DFT results

Within DFT (PBEsol), the vanadium cobalt nickel silicide VCo2NiSi5 (No. 44) is found to have a conventional cell volume of 230.3 Å³ and a number of atoms in the cell of 18.

SrCaMg4In2Sn2 (No. 38) was studied in HSE12, where its conventional cell volume equals 547.3 Å³ and its number of formula units Z equals 2.

Within r²SCAN+U, KCo(HCO2)3 (No. 182) is found to have a conventional cell volume of 363.2 Å³ and a number of atoms in the cell of 28.

Within CHGNet 0.3.0 (machine-learned potential), the silver niobium oxide AgNbO3 (No. 167) is found to have a conventional cell volume (hexagonal axes) of 378.3 Å³ and a number of formula units Z of 6.